| compound | symmetry | system | functional | remark | result |
|---|---|---|---|---|---|
| fcc Cu(111) grown on TiO$_{2}$(110) (P4$_{2}$/mnm), coincidence cell 4 | - | - | r2SCAN+rVV10 | this method failed a lab check: work of separation | work of separation W$_{sep}$ 0.905 J/m² |
| Hf2SbAs | R3m | - | r²SCAN | - | G 65.4 GPa; Young's modulus 166 GPa; Poisson's ratio 0.27; mass per unit volume 10.6 g/cc; bulk modulus 119 GPa; elastic anisotropy (universal index) 0.96 |
| ZrTaNb intermetallic | P3m1, No. 156 | - | GGA-PBEsol | without LO-TO splitting | top zone-centre optical mode 151 1/cm |
| La3Pt4Al2 | C2/m | - | r²SCAN | - | average atomic basin volume of lanthanum from Bader analysis 22.4 Å^3; average atomic basin volume of platinum from Bader analysis 28.6 Å^3; average atomic basin volume of aluminum from Bader analysis 10.2 Å^3 |
| CaAu$_{5}$ intermetallic | F$\bar{4}$3m, No. 216 | - | r²SCAN | - | Ca-projected ⟨ω$_{ph}$⟩ 143 1/cm; Au-projected ⟨ω$_{ph}$⟩ 79 1/cm |
| MoCoGaC (molybdenum cobalt gallium carbide) | P$\bar{6}$m2, No. 187 | - | GGA-PBEsol | - | compression modulus 210 GPa |
| Cd2 Ni1 O6 Te1 | P2$_{1}$/c, No. 14 | - | r2SCAN+U | - | mean Bader charge on cadmium atoms 1.37 e; mean Bader charge on nickel atoms 1.40 e; mean Bader charge on tellurium atoms 3.39 e; mean Bader charge on oxygen atoms -1.25 e |
| In$_{0.375}$Ga$_{0.625}$As$_{0.3125}$P$_{0.6875}$/In$_{0.5}$Ga$_{0.5}$As$_{0.3125}$P$_{0.6875}$ heterojunction on a (001) GaAs substrate | - | - | HSE06 + spin-orbit coupling | - | conduction-band offset (In$_{0.5}$Ga$_{0.5}$As$_{0.3125}$P$_{0.6875}$ minus In$_{0.375}$Ga$_{0.625}$As$_{0.3125}$P$_{0.6875}$) -0.0395 eV; valence-band offset (In$_{0.375}$Ga$_{0.625}$As$_{0.3125}$P$_{0.6875}$ minus In$_{0.5}$Ga$_{0.5}$As$_{0.3125}$P$_{0.6875}$) -0.0354 eV; theoretical band gap E$_{g}$ of In$_{0.375}$Ga$_{0.625}$As$_{0.3125}$P$_{0.6875}$ 1.61 eV; theoretical band gap E$_{g}$ of In$_{0.5}$Ga$_{0.5}$As$_{0.3125}$P$_{0.6875}$ 1.54 eV |
| Co$_{25}$Si$_{9}$ (cobalt silicide) | P$\bar{3}$, No. 147 | - | r²SCAN | - | cobalt 3d density of states at the Fermi energy per eV per cobalt atom 0.91; silicon 3p density of states at the Fermi energy per eV per silicon atom 0.23 |
| Sr$_{2}$AuSn$_{3}$ intermetallic | Cm, No. 8 | - | r²SCAN | - | ρλ product along the least favorable axis 39.6 ×10⁻¹⁶ Ω m² |
| Ta$_{2}$NiSe$_{6}$ (tantalum nickel selenide) | P$\bar{3}$m1, No. 164 | (0001) face | r2SCAN+rVV10 | - | work function φ 5.56 eV |
| Ti$_{3}$O$_{5}$ (titanium oxide) | C2/m, No. 12 | evaluated at temperature T = 300 K | r2SCAN+U | - | phonon frequency below which 50% of the heat is carried for a grain size of 100 nm 120 1/cm; phonon frequency below which 90% of the heat is carried for a grain size of 100 nm 340 1/cm |
| C1 N2 Na2 | C2/m, No. 12 | (010) face, 4.9 Å slab | HSE | - | surface ionisation energy 4.99 eV |
| Sc$_{2}$PdAu$_{3}$ intermetallic | P4mm, No. 99 | - | OFR2 | - | density of states N(E) averaged over approximately E$_{F}$ ± 0.2 eV 0.458 states/eV per atom |
| Ca2IrPtGe4 | Amm2 | - | r²SCAN | - | absorption cross section per particle volume (C$_{abs}$/V) for a small sphere immersed in water, 400 to 700 nm 18 μm²/μm³; absorption cross section per particle volume (C$_{abs}$/V) for a small sphere immersed in water, 700 to 1350 nm 8.7 μm²/μm³ |
| CaLuYO$_{4}$ (calcium lutetium yttrium oxide) | Pnma, No. 62 | - | r²SCAN | - | theoretical bandgap 3.80 eV |